Y2IrB6 (Pbam) by r²SCAN → ε″ (interband, 3 eV) 14, ε″ (interband, 5 eV) 9.4
Y6BiP2S3 (C2/m) by r²SCAN → ε″ (interband, 0.5 eV) 34, ε″ (interband, 0.75 eV) 21, ε″ (interband, 1 eV) 7.0, ε″ (interband, 1.25 eV) 4.5, ε″ (interband, 1.5 eV) 3.0, ε″ (interband, 2 eV) 3.5
Ag5InSn (P4/mmm) by r²SCAN → ε″ (interband, 0.5 eV) 57, ε″ (interband, 0.75 eV) 37, ε″ (interband, 1 eV) 25, ε″ (interband, 1.25 eV) 11, ε″ (interband, 1.5 eV) 6.6, ε″ (interband, 2 eV) 8.6
Ca5MgZn4 (P4/mmm) by r²SCAN → ε″ (interband, 0.5 eV) 44, ε″ (interband, 0.75 eV) 14, ε″ (interband, 1 eV) 6.7, ε″ (interband, 1.25 eV) 4.8, ε″ (interband, 1.5 eV) 5.5, ε″ (interband, 2 eV) 9.4
BaPt3P3 (Pm-3n) by r²SCAN → ε″ (interband, 0.5 eV) 49, ε″ (interband, 0.75 eV) 27, ε″ (interband, 1 eV) 18, ε″ (interband, 1.25 eV) 16, ε″ (interband, 1.5 eV) 18, ε″ (interband, 2 eV) 26
Zr4Ge2CN (P-3m1) by r²SCAN → ε″ (interband, 3 eV) 14, ε″ (interband, 5 eV) 7.5
TaV6W5 (Immm) by r²SCAN → ε″ (interband, 0.5 eV) 42, ε″ (interband, 0.75 eV) 20, ε″ (interband, 1 eV) 20, ε″ (interband, 1.25 eV) 21, ε″ (interband, 1.5 eV) 22, ε″ (interband, 2 eV) 24
Y3P2Se (Immm) by r²SCAN → ε″ (interband, 0.5 eV) 1.7, ε″ (interband, 0.75 eV) 1.2, ε″ (interband, 1 eV) 0.69, ε″ (interband, 1.25 eV) 0.41, ε″ (interband, 1.5 eV) 0.30, ε″ (interband, 2 eV) 2.4
Ca4CuGa3 (Pmm2) by r²SCAN → ε″ (interband, 0.5 eV) 44, ε″ (interband, 0.75 eV) 37, ε″ (interband, 1 eV) 32, ε″ (interband, 1.25 eV) 20, ε″ (interband, 1.5 eV) 14, ε″ (interband, 2 eV) 11
LaAgAl2Si (Imm2) by r²SCAN → ε″ (interband, 3 eV) 18, ε″ (interband, 5 eV) 8.0
Sn3BiAs4 (Cmmm) by r2SCAN+rVV10 → ε″ (interband, 0.5 eV) 178, ε″ (interband, 0.75 eV) 51, ε″ (interband, 1 eV) 20, ε″ (interband, 1.25 eV) 33, ε″ (interband, 1.5 eV) 59, ε″ (interband, 2 eV) 36
Mg3RhPd2In3 (P-62m) by r²SCAN → ε″ (interband, 0.5 eV) 76, ε″ (interband, 0.75 eV) 47, ε″ (interband, 1 eV) 33, ε″ (interband, 1.25 eV) 22, ε″ (interband, 1.5 eV) 22, ε″ (interband, 2 eV) 12
Sc2CuAg (Fm-3m) by r²SCAN → ε″ (interband, 0.5 eV) 82, ε″ (interband, 0.75 eV) 20, ε″ (interband, 1 eV) 7.7, ε″ (interband, 1.25 eV) 6.9, ε″ (interband, 1.5 eV) 6.6, ε″ (interband, 2 eV) 5.9
WCo2Ni (P4/mmm) by r²SCAN → ε″ (interband, 0.5 eV) 62, ε″ (interband, 0.75 eV) 47, ε″ (interband, 1 eV) 40, ε″ (interband, 1.25 eV) 48, ε″ (interband, 1.5 eV) 53, ε″ (interband, 2 eV) 46
YAuAl (P-62m) by r²SCAN → ε″ (interband, 3 eV) 16, ε″ (interband, 5 eV) 7.8
beta-niobium monohydride by r²SCAN → ε″ (interband, 3 eV) 16, ε″ (interband, 5 eV) 9.9
InSnSe (I4/mmm) by r2SCAN+rVV10 → ε″ (interband, 3 eV) 14, ε″ (interband, 5 eV) 5.6
BaMgIn (P4/nmm) by r²SCAN → ε″ (interband, 3 eV) 13, ε″ (interband, 5 eV) 3.1
Mg2NiRh (Fm-3m) by r²SCAN → ε″ (interband, 3 eV) 6.5, ε″ (interband, 5 eV) 4.6
Cr2AlB2 (P4/mbm) by r²SCAN → ε″ (interband, 0.5 eV) 25, ε″ (interband, 0.75 eV) 15, ε″ (interband, 1 eV) 12, ε″ (interband, 1.25 eV) 12, ε″ (interband, 1.5 eV) 23, ε″ (interband, 2 eV) 32
AgMgTe2 (Amm2) by r2SCAN+rVV10 → ε″ (interband, 0.5 eV) 20, ε″ (interband, 0.75 eV) 14, ε″ (interband, 1 eV) 7.8, ε″ (interband, 1.25 eV) 9.5, ε″ (interband, 1.5 eV) 9.0, ε″ (interband, 2 eV) 2.4
Fe2NiIr (Cmmm) by r²SCAN → ε″ (interband, 0.5 eV) 79, ε″ (interband, 0.75 eV) 63, ε″ (interband, 1 eV) 49, ε″ (interband, 1.25 eV) 44, ε″ (interband, 1.5 eV) 41, ε″ (interband, 2 eV) 39
YIrH3 (Cmcm) by r²SCAN → ε″ (interband, 3 eV) 11, ε″ (interband, 5 eV) 7.0
SrIrSn (C2/m) by r²SCAN → ε″ (interband, 3 eV) 9.0, ε″ (interband, 5 eV) 6.8
La2ZrIr3Ge4 (P-4m2) by r²SCAN → ε″ (interband, 3 eV) 12, ε″ (interband, 5 eV) 9.4
NbPd6Ag5 (Cmmm) by r²SCAN → ε″ (interband, 0.5 eV) 43, ε″ (interband, 0.75 eV) 34, ε″ (interband, 1 eV) 35, ε″ (interband, 1.25 eV) 38, ε″ (interband, 1.5 eV) 36, ε″ (interband, 2 eV) 35
Sr2Zn6Si3 (P-62m) by r²SCAN → ε″ (interband, 3 eV) 24, ε″ (interband, 5 eV) 7.2
Zr3CoNi (C2/m) by r²SCAN → ε″ (interband, 0.5 eV) 96, ε″ (interband, 0.75 eV) 72, ε″ (interband, 1 eV) 59, ε″ (interband, 1.25 eV) 44, ε″ (interband, 1.5 eV) 34, ε″ (interband, 2 eV) 23
Ti4Co5Ni (P4/mmm) by r²SCAN → ε″ (interband, 3 eV) 27, ε″ (interband, 5 eV) 9.5
Sc4C2F3 (P-3m1) by r2SCAN+rVV10 → ε″ (interband, 3 eV) 4.8, ε″ (interband, 5 eV) 5.6
Au4In3 (I4/mmm) by r²SCAN → ε″ (interband, 0.5 eV) 116, ε″ (interband, 0.75 eV) 112, ε″ (interband, 1 eV) 68, ε″ (interband, 1.25 eV) 36, ε″ (interband, 1.5 eV) 29, ε″ (interband, 2 eV) 21
LaTi2Rh2 (I4/mmm) by r²SCAN → ε″ (interband, 0.5 eV) 56, ε″ (interband, 0.75 eV) 33, ε″ (interband, 1 eV) 27, ε″ (interband, 1.25 eV) 30, ε″ (interband, 1.5 eV) 29, ε″ (interband, 2 eV) 22